Calculated properties

r²SCAN predicts that a random alloy of Ru0.5Fe0.5Al6 (Cmcm) has an average Ru–Al bond length of 2.58 Å and an average Fe–Al bond length of 2.52 Å.